DFT results

| compound | symmetry | case | theory | remark | result |
|---|---|---|---|---|---|
| C8H23AgN2O5 | P-1 | - | r²SCAN+rVV10 | - | electron effective mass 3.60 m_0 |
| W4Al11 | P-1 | - | r²SCAN | - | C11 272 GPa; C12 46.2 GPa; C13 86.5 GPa; C22 299 GPa; C23 77.6 GPa; C33 284 GPa |
| Sn<sub>2</sub>BeMgAs<sub>4</sub> | I-4, #82 | - | r²SCAN+rVV10 | - | ρ 4.82 g/cc; formation energy ΔE<sub>cp</sub> relative to the most competing phases 23 meV per atom; atomization energy per atom 3.41 eV/atom |
| Sn<sub>4</sub>Fe<sub>4</sub>TiHf<sub>2</sub>Sc | Pm, #6 | double counting: fixed, bands: r2scan, kelvin: 600 | r²SCAN+DMFT at 600 K with a fixed double counting, paramagnetic | - | paramagnetic DMFT band gap 0.0 eV; largest persistent on-site moment along one axis in the paramagnetic DMFT solution 1.29 μB; largest unscreened (instantaneous) local moment along one axis within DMFT 2.11 μB |
| BaVO<sub>6</sub>As | P2<sub>1</sub>/c, #14 | at 300 K | r²SCAN | - | frequency ω at which the normalized cumulative κ<sub>L</sub> reaches 50% 41 cm⁻¹; frequency ω at which the normalized cumulative κ<sub>L</sub> reaches 90% 152 cm⁻¹ |
| Eu2Mg3H10 | C2/m | - | r²SCAN | - | Eu 5d PDOS per atom integrated over occupied states 1.5; normalized first moment of the occupied Eu 5d projected density of states about the VBM -4.81 eV; Eu 4f PDOS per atom integrated over occupied states 7.0; normalized first moment of the occupied Eu 4f projected density of states about the VBM -0.26 eV; H 1s PDOS per atom integrated over occupied states 1.4; normalized first moment of the occupied H 1s projected density of states about the VBM -4.88 eV |
| MnPdNiGa | I-4m2 | - | PET-OMat-S (machine-learned potential) | - | formation energy from the elements -0.36 eV/atom |
| Cs2HgGeS4 | C2 | - | r²SCAN+rVV10 | - | formation energy from the elements -0.90 eV/atom |
| YSc3Se6 | P21/m | Mg on Y's site | DD-RSH-CAM | - | (-1/0) acceptor level above the valence band 0.03 eV; (-1/0) acceptor level below the conduction band 1.29 eV |
| P63mc GaN(10-10) on P21/m V2O5(001) | - | - | r²SCAN+rVV10 with HSE06 band edges | - | valence band lineup (GaN measured from V<sub>2</sub>O<sub>5</sub>) 1.62 eV; conduction band lineup (GaN measured from V<sub>2</sub>O<sub>5</sub>) 1.99 eV |
| AgMg2InTe4 | I-42m | (110) surface, ending in Mg2Te2 over AgInTe2, from the bulk band edges | HSE06 | - | surface ionization potential (IP) 6.00 eV |
| ordered In<sub>0.5</sub>Ga<sub>0.5</sub>As | Cm, #8 | +1.5% biaxial strain in the (001) plane | MACE-MPA-0 (machine-learned potential) | - | lowest zone-centre optic mode frequency (negative when imaginary) 48.36 cm⁻¹ |
| HfSrSiO<sub>5</sub> | C2/c, #15 | p-type transport | r²SCAN+SOC | - | thermopower at 600 K for a doping level of 1e+18 cm⁻³ 758 uV/K; thermopower at 600 K for a doping level of 1e+19 cm⁻³ 560 uV/K; thermopower at 600 K for a doping level of 1e+20 cm⁻³ 361 uV/K; thermopower at 600 K for a doping level of 1e+21 cm⁻³ 159 uV/K |
| FeTi | Pm-3m, #221 | - | HSE06+SOC | - | intrinsic conductivity per unit relaxation time (σ/τ) at T = 300 K 240 ×10¹⁸ per Ω m s; intrinsic conductivity per unit relaxation time (σ/τ) at T = 600 K 240 ×10¹⁸ per Ω m s; intrinsic conductivity per unit relaxation time (σ/τ) at T = 900 K 240 ×10¹⁸ per Ω m s |
| AlPtCa (100) surface | Pnma, #62 | 10.6 Å film | r²SCAN | - | work function φ 4.07 eV |
| NiPuAs | P6<sub>3</sub>/mmc, #194 | - | r²SCAN | - | arsenic 4s band centre (filled states only, Fermi level at zero) -11.60 eV; As 4p PDOS per atom integrated over occupied states 3.6; arsenic 4p band centre (filled states only, Fermi level at zero) -3.72 eV |
| BiZnBa<sub>2</sub>Sb | Cmc2<sub>1</sub>, #36 | - | r²SCAN+rVV10 | - | band gap pressure coefficient 55.4 meV/GPa; computed hydrostatic deformation potential of the gap (dE_g/dlnV) -1.75 eV; computed direct-gap volume deformation potential a<sub>V</sub> -1.75 eV; incompressibility K 31.7 GPa |
| CuPtW | P-6m2, #187 | on the lattice of NbPtCu | PBEsol | - | ρλ figure of merit for basal-plane transport 15.86 10⁻¹⁶ Ω m²; ρλ figure of merit for c-axis transport 7.099 10⁻¹⁶ Ω m² |
| In<sub>6</sub>Ag<sub>7</sub> | R-3m, #166 | - | r²SCAN | - | cell volume per atom 20.7 Å3/atom |
| Ir<sub>2</sub>RhNb<sub>3</sub> | P4/mmm, #123 | - | r²SCAN | - | real relative permittivity (n² − k²) at 633 nm 11; imaginary permittivity ε″ at 633 nm 29 |
| BaSn<sub>4</sub>P<sub>6</sub>O<sub>24</sub> | R-3, #148 | - | r²SCAN | - | root-mean-square displacement of oxygen along the c axis at 298 K 0.099 Å; square root of the mean-square displacement (MSD) of O along an axis normal to c at 298 K 0.100 Å |
| ZnMn<sub>3</sub> | P4/mmm, #123 | - | r²SCAN | - | C11 119 GPa; C12 77.2 GPa; C13 65.8 GPa; C33 122 GPa; C44 93.0 GPa; C66 98.2 GPa |
| Hf3IrSi3 | C2/m | - | r²SCAN | - | real relative permittivity (n² − k²) at 633 nm 5.7; imaginary permittivity ε″ at 633 nm 19 |
| ZnMnSnS4 | Imma | - | r²SCAN | - | C11 112 GPa; C12 35.8 GPa; C13 58.9 GPa; C22 141 GPa; C23 63.7 GPa; C33 105 GPa |
| In<sub>7</sub>N<sub>2</sub>PAs<sub>4</sub> | Imm2, #44 | at 1.5 GPa | PET-OMAD-S+D3(BJ) (machine-learned potential) | - | cell volume per atom 22.5 Å3/atom |
| Si | - | platinum-tellurium pair (Pt<sub>Si</sub>–Te<sub>Si</sub>) | HSE06 | at or just beyond a band edge in HSE06 | (-1/0) acceptor level above the valence band 1.17 eV; (-1/0) acceptor level below the conduction band -0.02 eV |
| half-Heusler PtLuSb | - | - | r²SCAN | - | vibrational free energy F<sub>vib</sub> at T = 50 K 21 meV per atom; vibrational free energy F<sub>vib</sub> at T = 100 K 16 meV per atom; vibrational free energy F<sub>vib</sub> at T = 200 K -9 meV per atom; vibrational free energy F<sub>vib</sub> at T = 298 K -46 meV per atom; vibrational free energy F<sub>vib</sub> at T = 600 K -203 meV per atom; vibrational free energy F<sub>vib</sub> at T = 1000 K -471 meV per atom |
| cubic Mg<sub>2</sub>Ge | - | substitutional niobium impurity at the magnesium site (Nb<sub>Mg</sub>), 1 in 32 | vdW-DF2 | doubtful: the moment doesn't fit the electron count, so bands are partly filled on this k-mesh | total magnetization of the cell 1.324 μB; largest atomic spin magnetic moment 0.719 μB |
| CuPt<sub>3</sub>Ca<sub>2</sub> | R-3m, #166 | - | SCAN+rVV10 | - | cell volume per atom 17.4 Å3/atom |
| C9H10N4O | P-1 | - | r²SCAN+rVV10 | - | C45 -4.2 GPa; C46 -1.3 GPa; C56 4.2 GPa |
| Cd<sub>3</sub>SbI<sub>3</sub> | Pm, #6 | - | MACE-MPA-0 (machine-learned potential) | - | modulus of rigidity (Hill average) 5.39 GPa; isotropic Young's modulus in the Voigt–Reuss–Hill (VRH) scheme 13.99 GPa; Poisson's ratio (Voigt–Reuss–Hill average) 0.297; longitudinal wave velocity of the polycrystalline aggregate 2.020 km s⁻¹; S-wave velocity of the polycrystalline material 1.085 km s⁻¹; Θ<sub>D</sub> (elastic) 102.6 K |
| CuRhIrTi | Pmmm, #47 | - | PBEsol | - | lowest zone-centre optic mode frequency (negative when imaginary) 141.3 cm⁻¹; dimensionless electron–phonon coupling λ<sub>el</sub>-ph 0.410; conduction-electron mean free path at 300 K 4.351 nm |